DFT results

With r2SCAN+rVV10, we obtain for Y₃RhTe (No. 11) a L* value of 67, an a* of 3, a colour coordinate b* of -1 and a CIELAB chroma of 4.
Calculations on Hf₂CuAl₃ (No. 8) with r2SCAN meta-GGA yield a L* value of 75, an a* of 0.00, a colour coordinate b* of 2 and a CIELAB chroma of 2.
With r2SCAN meta-GGA, we obtain for ZrTiSbP (No. 164) a L* value of 74, an a* of 3, a colour coordinate b* of -1 and a CIELAB chroma of 3.
With r2SCAN+rVV10, we obtain for Sr4AuBi2 (R-3m) a L* value of 67, an a* of -1, a colour coordinate b* of -16 and a CIELAB chroma of 16.